Simulation summary

Cu3GeSSe3 (Cm, monoclinic) / DFT-r2SCAN / principal EFG component Vzz at the Ge site: 0.30 ×10²¹ V/m² / asymmetry parameter of the electric field gradient at Ge: 0.38 / magnitude of the Ge quadrupole coupling constant: 1.43 MHz / highest Ge NQR frequency: 0.236 MHz / principal EFG component Vzz at the S site: 12.0 ×10²¹ V/m² / asymmetry parameter of the electric field gradient at S: 0.06
Ca4MgRu (C2/c, monoclinic) / DFT-r2SCAN / average spin moment ms per Ru site including the moments it induces: 0.75 μB
Ca2Pd4GaAl3 (P-4m2) / DFT-r2SCAN / unscreened intraband plasma energy: 5.33 eV / lowest of the three principal unscreened plasma energies: 4.05 eV / energy of the lowest-lying plasmon: 11.42 eV / LSPR quality factor −ε′/ε″ (λ = 633 nm): 1.3 / opaque-surface solar absorptance α_sol: 25 % / light transmittance τv of a 10 nm layer: 37 %
ordered CaGe0.5Si0.5N2 (I-4, tetragonal), lanthanum substituting for calcium, site 2a at 0 0 0 / r²SCAN with HSE06 band edges (remark: further charges may be stable) / free-to-bound emission linewidth at 300 K (hole capture in charge state -3): 0.59 eV